When NiYBC (P4/nmm) is calculated with r2SCAN + spin-orbit coupling (remark: The undoped crystal's own electrons and holes change the coefficient by 10 μV/K or more up to 10²¹ per cm³ at 300 K, up to 10²¹ at 600 K and up to 10²¹ at 900 K, and the second set's often at heavier doping and lower temperature too. Those values, of which some even have their sign reversed, hang on the overlap, and on giving electrons and holes the same relaxation time. r2SCAN can close a real gap. HSE06 gives these bands no gap), the Seebeck coefficient S_a of the undoped material at 300 K is -4 μV/K, the Seebeck coefficient S_a of the undoped material at 600 K is -7 μV/K, the Seebeck coefficient S_a of the undoped material at 900 K is -11 μV/K, the intrinsic Seebeck coefficient along the c axis at 300 K is -7 μV/K, the intrinsic Seebeck coefficient along the c axis at 600 K is -12 μV/K and the intrinsic Seebeck coefficient along the c axis at 900 K is -18 μV/K. We ran r2SCAN + spin-orbit coupling on ordered GeSe0.2S0.8 (C2/m) (remark: The undoped crystal's own electrons and holes change the coefficient by 10 μV/K or more up to 10¹⁸ per cm³ at 300 K, up to 10¹⁹ at 600 K and up to 10¹⁹ at 900 K, and the second set's often at heavier doping and lower temperature too. Those values hang on the gap, and on giving electrons and holes the same relaxation time. r2SCAN usually makes a gap too narrow. HSE06 gives these bands a gap of 0.14 eV) and found that its thermoelectric power of the undoped crystal along its least conducting principal axis at 300 K is 49 μV/K, its thermoelectric power of the undoped crystal along its least conducting principal axis at 600 K is 43 μV/K and its thermoelectric power of the undoped crystal along its least conducting principal axis at 900 K is 37 μV/K.